First-principles data

Crystal & Symmetry & Functional & Density [g/cm³] \\
\hline
Ca8InAl2 & Immm & DFT-r2SCAN & 2.31 \\